Calculated properties

According to r²SCAN+U, PbFeMo2O8 [C2/m, monoclinic] has a Vzz at the Pb nucleus of -24.9 ×10²¹ V/m², a η of the EFG at Pb of 0.04, a Vzz at the Fe nucleus of 20.1 ×10²¹ V/m², a η of the EFG at Fe of 0.28, a Vzz at the Mo nucleus of 5.94 ×10²¹ V/m² and a η of the EFG at Mo of 0.01.
According to r²SCAN+U, SrMoF7 [P21] has a Vzz at the Sr nucleus of 1.83 ×10²¹ V/m², a η of the EFG at Sr of 0.74, an absolute value of eQV_zz/h at the strontium nucleus of 13.5 MHz, a highest nuclear quadrupole resonance frequency of strontium of 2.14 MHz, a Vzz at the Mo nucleus of 18.5 ×10²¹ V/m² and a η of the EFG at Mo of 0.61.
According to r2SCAN meta-GGA, La4Co2Ag5 [P2/m, monoclinic] has a Vzz at the Co nucleus of 4.01 ×10²¹ V/m², a η of the EFG at Co of 0.74, an absolute value of eQV_zz/h at the cobalt nucleus of 40.7 MHz and a highest nuclear quadrupole resonance frequency of cobalt of 8.22 MHz.
According to r2SCAN meta-GGA, Y12Co6Sb [Im-3, cubic] has a Vzz at the Sb nucleus of 0.00 ×10²¹ V/m².
At the r2SCAN meta-GGA level, V6PdSi [Pm-3, cubic] shows a Vzz at the V nucleus of -1.70 ×10²¹ V/m², a η of the EFG at V of 0.92, an absolute value of eQV_zz/h at the vanadium nucleus of 2.14 MHz, a highest nuclear quadrupole resonance frequency of vanadium of 0.417 MHz, a Vzz at the Pd nucleus of 0.00 ×10²¹ V/m² and a Vzz at the Si nucleus of 0.00 ×10²¹ V/m².
According to r2SCAN meta-GGA, Lu2In [P63/mmc, hexagonal] has a Vzz at the In nucleus of 1.59 ×10²¹ V/m², a η of the EFG at In of 0.00, an absolute value of eQV_zz/h at the indium nucleus of 29.6 MHz and a highest nuclear quadrupole resonance frequency of indium of 4.94 MHz.
According to r²SCAN+rVV10, Cs3LaBi2O6 [P-3m1, trigonal] has a Vzz at the La nucleus of -2.04 ×10²¹ V/m², a η of the EFG at La of 0.00, an absolute value of eQV_zz/h at the lanthanum nucleus of 10.2 MHz, a highest nuclear quadrupole resonance frequency of lanthanum of 2.18 MHz, a Vzz at the Bi nucleus of -49.7 ×10²¹ V/m² and a η of the EFG at Bi of 0.00.
At the r2SCAN meta-GGA level, AcGeRuO6 [P-31c, trigonal] shows a Vzz at the Ac nucleus of -29.7 ×10²¹ V/m², a η of the EFG at Ac of 0.01, a Vzz at the Ge nucleus of 0.69 ×10²¹ V/m², a η of the EFG at Ge of 0.21, an absolute value of eQV_zz/h at the germanium nucleus of 3.29 MHz and a highest nuclear quadrupole resonance frequency of germanium of 0.546 MHz.
At the r²SCAN+rVV10 level, PbCd4Te5 [Imm2] shows a Vzz at the Pb nucleus of -3.50 ×10²¹ V/m² and a η of the EFG at Pb of 0.45.
At the r2SCAN meta-GGA level, K3ScMo3O12 [Pca21] shows a Vzz at the Sc nucleus of -1.06 ×10²¹ V/m², a η of the EFG at Sc of 0.44, an absolute value of eQV_zz/h at the scandium nucleus of 5.66 MHz and a highest nuclear quadrupole resonance frequency of scandium of 1.19 MHz.
According to r²SCAN+rVV10, Sr2GaSbAs [P21/m, monoclinic] has a Vzz at the Ga nucleus of -4.71 ×10²¹ V/m², a η of the EFG at Ga of 0.12, an absolute value of eQV_zz/h at the gallium nucleus of 19.5 MHz, a highest nuclear quadrupole resonance frequency of gallium of 9.76 MHz, a Vzz at the Sb nucleus of -15.5 ×10²¹ V/m² and a η of the EFG at Sb of 0.96.
At the r²SCAN+rVV10 level, Ca6Bi3P [P21/c] shows a Vzz at the P nucleus of 1.50 ×10²¹ V/m² and a η of the EFG at P of 0.99.
According to r2SCAN meta-GGA, ZnNb6Te8 [P-3, trigonal] has a Vzz at the Zn nucleus of 0.63 ×10²¹ V/m², a η of the EFG at Zn of 0.00, an absolute value of eQV_zz/h at the zinc nucleus of 1.86 MHz, a highest nuclear quadrupole resonance frequency of zinc of 0.559 MHz, a Vzz at the Nb nucleus of -3.49 ×10²¹ V/m² and a η of the EFG at Nb of 0.53.
At the r2SCAN meta-GGA level, RbBa2PaO5 [Immm, orthorhombic] shows a Vzz at the Rb nucleus of 6.50 ×10²¹ V/m², a η of the EFG at Rb of 0.04, an absolute value of eQV_zz/h at the rubidium nucleus of 21.0 MHz, a highest nuclear quadrupole resonance frequency of rubidium of 10.5 MHz, a Vzz at the Ba nucleus of 10.8 ×10²¹ V/m² and a η of the EFG at Ba of 0.48.
At the r2SCAN meta-GGA level, BaIn4Sn3 [P4/mmm, tetragonal] shows a Vzz at the Ba nucleus of -3.42 ×10²¹ V/m², a η of the EFG at Ba of 0.00, an absolute value of eQV_zz/h at the barium nucleus of 19.5 MHz, a highest nuclear quadrupole resonance frequency of barium of 9.76 MHz, a Vzz at the In nucleus of -8.66 ×10²¹ V/m² and a η of the EFG at In of 0.56.
At the r2SCAN meta-GGA level, LaNi3AuGa [P2/m, monoclinic] shows a Vzz at the La nucleus of 11.7 ×10²¹ V/m², a η of the EFG at La of 0.42, an absolute value of eQV_zz/h at the lanthanum nucleus of 58.4 MHz, a highest nuclear quadrupole resonance frequency of lanthanum of 12.3 MHz, a Vzz at the Ga nucleus of 8.14 ×10²¹ V/m² and a η of the EFG at Ga of 0.31.
At the r2SCAN meta-GGA level, RuRh2In4 [I4/mmm, tetragonal] shows a Vzz at the Ru nucleus of -3.19 ×10²¹ V/m², a η of the EFG at Ru of 0.00, an absolute value of eQV_zz/h at the ruthenium nucleus of 35.4 MHz, a highest nuclear quadrupole resonance frequency of ruthenium of 10.6 MHz, a Vzz at the Rh nucleus of -3.32 ×10²¹ V/m² and a η of the EFG at Rh of 0.54.
According to r2SCAN meta-GGA, BaSrCuGe3 [Fmmm] has a Vzz at the Ba nucleus of 4.35 ×10²¹ V/m², a η of the EFG at Ba of 0.58, an absolute value of eQV_zz/h at the barium nucleus of 24.8 MHz, a highest nuclear quadrupole resonance frequency of barium of 13.1 MHz, a Vzz at the Sr nucleus of -0.56 ×10²¹ V/m² and a η of the EFG at Sr of 0.11.
According to r2SCAN meta-GGA, Ca2PtCu3Ga4 [P-4m2] has a Vzz at the Ca nucleus of 0.53 ×10²¹ V/m², a η of the EFG at Ca of 0.39, an absolute value of eQV_zz/h at the calcium nucleus of 0.520 MHz and a highest nuclear quadrupole resonance frequency of calcium of 0.110 MHz.
At the r2SCAN meta-GGA level, ScNiRu2C [P4/mmm, tetragonal] shows a Vzz at the C nucleus of 0.81 ×10²¹ V/m² and a η of the EFG at C of 0.00.
At the r2SCAN meta-GGA level, MoPd12Zn3 [P4/mmm, tetragonal] shows a Vzz at the Mo nucleus of 2.91 ×10²¹ V/m², a η of the EFG at Mo of 0.00, an absolute value of eQV_zz/h at the molybdenum nucleus of 1.55 MHz and a highest nuclear quadrupole resonance frequency of molybdenum of 0.465 MHz.
At the r2SCAN meta-GGA level, Cs2RbRuF6 [Fm-3m, cubic] shows a Vzz at the Cs nucleus of 1.43 ×10²¹ V/m², a η of the EFG at Cs of 0.00, an absolute value of eQV_zz/h at the cesium nucleus of 0.119 MHz, a highest nuclear quadrupole resonance frequency of cesium of 0.025 MHz, a Vzz at the Rb nucleus of -0.90 ×10²¹ V/m² and a η of the EFG at Rb of 0.00.
According to r2SCAN meta-GGA, SrCa2Zn4 [Immm, orthorhombic] has a Vzz at the Sr nucleus of -1.45 ×10²¹ V/m², a η of the EFG at Sr of 0.93, an absolute value of eQV_zz/h at the strontium nucleus of 10.7 MHz, a highest nuclear quadrupole resonance frequency of strontium of 1.65 MHz, a Vzz at the Ca nucleus of -0.39 ×10²¹ V/m² and a η of the EFG at Ca of 0.67.
According to r2SCAN meta-GGA, LiTlSeO4 [P63] has a Vzz at the Se nucleus of 0.31 ×10²¹ V/m² and a η of the EFG at Se of 0.00.